DFT results

BaIrGe2 (space group Cmcm, No. 63) by r2SCAN (remark: metallic, and in good metals electrons carry most of the heat) -> bulk over shear modulus 3.45, longitudinal sound speed 3.53 km/s, transverse sound speed 1.61 km/s, mean sound speed 1.82 km/s, Debye temperature 191 K, minimum lattice thermal conductivity 0.47 W/(m K)
BaMgH4 (space group Cmcm, No. 63), point defect Bi_Mg, 1-in-8 replacement by r2SCAN (remark: doubtful) -> largest spin moment on one atom 0.098 μB
Hf3TiN4 (space group Pm-3m) by r2SCAN -> density 11.89 g/cm³, energy above competing phases 42 meV/atom, cohesive energy 7.25 eV/atom, states at Fermi level 0.35 per eV per atom
LiBa3TcO6 (space group C2/c, No. 15) by r2SCAN -> magnetisation 0.14 T
GaAl2B2P5 (space group Imm2) by PET-OMAD-S (machine-learned potential) -> elastic Debye temperature 579.4 K
CsNaCaI3Br (space group Pnma) by r2SCAN -> density 3.83 g/cm³, energy above competing phases 32 meV/atom, cohesive energy 3.09 eV/atom
Y3Mg2RhIr2In (space group Amm2, No. 38) by r2SCAN -> unscreened plasma energy of free electrons 3.27 eV, least unscreened plasma energy over polarisations 2.90 eV, lowest plasmon 13.36 eV, plasmonic quality −ε1/ε2 at 633 nm 0.12, sunlight absorbed by an opaque piece 40 %, daylight through a 10 nm film 23 %
magnesium metastannate (MgSnO3) (space group P4mm, No. 99) by LDA+U -> mean electron mass 0.20 electron masses